DFT results

compound & symmetry & theory & result \\
\hline
HfPd & Cmcm, orthorhombic & r2SCAN+SOC & cell volume V (8 atoms) 147.6 Å³ \\
BaGdAuSe$_3$ & Cmcm, orthorhombic & r2SCAN & cell volume V (Z = 4) 654.2 Å³ \\
Yb$_4$Ag$_3$PtSb$_4$ & P$\bar{4}$3m, cubic & r2SCAN & cell volume V (Z = 1) 301.5 Å³ \\
CaFCl & P4/nmm, tetragonal & PBE & cell volume V 106.1 Å³; number of formula units Z 2 \\
TiNbCu$_2$ & P4/nmm, tetragonal & r2SCAN & cell volume V (8 atoms) 116.5 Å³ \\
K$_2$TaSbO$_6$ & P23, cubic & r2SCAN & cell volume V 903.0 Å³; number of atoms in the cell 60 \\
HfMn12 & C2 & r2SCAN & cell volume V (26 atoms) 384.0 Å³; volume per atom 14.77 Å³ \\
Y$_2$MgNi$_2$ & P4/mbm, tetragonal & PBE & cell volume V (Z = 2) 204.1 Å³ \\
Hf$_5$TaC$_6$ & C2/m, monoclinic & r2SCAN & cell volume V (Z = 2) 293.0 Å³ \\
rock-salt zinc sulfide & - & PBE & cell volume V 133.0 Å³; number of formula units Z 4 \\
Hf$_4$CuSi$_4$ & C2/m, monoclinic & r2SCAN & cell volume V 293.6 Å³; number of formula units Z 2 \\
Sr4SSe3 & Cmmm & HSE06 & cell volume V 480.1 Å³; number of formula units Z 2; volume per atom 30.01 Å³ \\
cobalt tetrafluoride & I4$_1$md, tetragonal & HSE06 & cell volume V 224.8 Å³; number of formula units Z 4 \\
tetragonal AgMnNNi$_{2}$ & P4/mmm & r2SCAN & cell volume V (5 atoms) 57.70 Å³ \\
Ta$_2$WN$_3$ & P$\bar{6}$2m, hexagonal & PBEsol & cell volume V (6 atoms) 66.37 Å³ \\
Ti5Cu3 & P4/mmm & r2SCAN+rVV10 & cell volume V 118.5 Å³; number of atoms in the cell 8 \\
zirconium germanate & I4$_1$/amd, tetragonal & HSE06 & cell volume V (Z = 4) 281.0 Å³ \\
Rh$_2$MgIn & P4/mmm, tetragonal & r2SCAN+SOC & cell volume V (4 atoms) 62.44 Å³ \\
BiIrMo$_3$O$_{12}$ & R$\bar{3}$, rhombohedral & r2SCAN & cell volume V (hexagonal axes) 2025 Å³; number of formula units Z 6 \\
WTiSi2 & P21/m & HSE06 & cell volume V 114.2 Å³; number of formula units Z 2 \\
NbCoSn & F-43m & r2SCAN & cell volume V 208.6 Å³; number of atoms in the cell 12; volume per atom 17.38 Å³ \\
langbeinite-type Rb$_2$Ca$_2$Be$_3$F$_{12}$ & - & r2SCAN & cell volume V (76 atoms) 1156 Å³ \\
TiMn$_2$Au$_2$ & I4/mmm, tetragonal & r2SCAN & cell volume V (10 atoms) 163.2 Å³ \\
GaAlAsSb & Pmc2$_1$, orthorhombic & PBEsol & cell volume V 205.4 Å³; number of formula units Z 2 \\